DFT results

Sr3Mn2IrO9 (P-3m1) by r2SCAN+U → mean interband ε2 from 800 to 2500 nm 5.7
IrZn$_{2}$Zr (No. 59) by r²SCAN → mean interband ε2 from 800 to 2500 nm 14
BaGa$_{2}$MgRh (No. 123) by r²SCAN → mean interband ε2 from 800 to 2500 nm 10
As$_{3}$CaFe$_{4}$ (No. 62) by r²SCAN → mean interband ε2 from 800 to 2500 nm 30
P$_{3}$Pd$_{3}$Sr$_{2}$ (No. 71) by r²SCAN → mean interband ε2 from 800 to 2500 nm 20